Computed values

Compound, Symmetry, Functional, Result
La12Sn3Al, P4/mmm, r2SCAN, cell volume V (Z = 1) 509.7 Å³; volume per atom 31.86 Å³
Zr3GaC2, P63/mmc, r2SCAN, volume of the unit cell 188.6 Å³; number of formula units Z 2
Pt2RhZn, "Pmm2, #25", r2SCAN, cell volume V 57.93 Å³; number of formula units Z 1
NbW3CN3, "P-6m2, #187", PET-OMAD-S (machine-learned potential), unit-cell volume 82.16 Å³; number of atoms in the cell 8; volume per atom 10.27 Å³
C4H14ClErO9, "C2/c, #15", r²SCAN+rVV10, unit-cell volume 1068 Å³; number of atoms in the cell 116; volume per atom 9.210 Å³
InAl3Sb4, "Cm, #8", HISS, unit-cell volume 484.1 Å³; number of formula units Z 2
Ag2CdBr2I2, P1, r²SCAN+SOC, unit cell volume (Z = 1) 245.7 Å³
Bi2O3 (bismuth oxide), "R-3c, #167", r2SCAN, conventional cell volume (hexagonal axes) 484.8 Å³; number of formula units Z 6